{"formula": "TmLuCl6", "sg": "R-3", "case": "(01-12) surface", "xc": "DFT-r2SCAN", "E_ads of CO (this calculation's functional) [eV]": -0.64}